| Crystal | Symmetry | Case | Functional | Theoretical band gap [eV] |
|---|---|---|---|---|
| As$_{2}$Mn$_{3}$ | Cmc2$_{1}$, no. 36 | - | HSE06 hybrid DFT | 0.00 |
| Ru4CoAu4 | I4/mmm | -1.2% biaxial strain in the (100) plane | HISS | 0.00 |